Calculated properties

r2SCAN run on Zn5Ba in P6/mmm finished: resistivity from phonons at 300 K (in the basal plane) = 17.72 μΩ cm, resistivity from phonons at 300 K (along c) = 232.8 μΩ cm, electron-phonon coupling constant λ = 0.883, electrons' mean free path at 300 K = 5.896 nm
HSE06 with spin–orbit coupling run on InxGa1−xSb (x = 0.6875)/InxGa1−xSb (x = 0.9375) grown on In0.9375Ga0.0625Sb(001) (remark: a layer has next to no gap) finished: electron barrier from the first layer into the second = 0.071 eV, hole barrier from the first layer into the second = 0.070 eV, calculated first layer's gap = -0.077 eV, calculated second layer's gap = 0.063 eV